Computed values

ZnYIn (P-62m) was studied in PET-OMAD-S (machine-learned potential), where its volume of the unit cell (9 atoms) equals 193.6 Å³ and its volume per atom equals 21.51 Å³.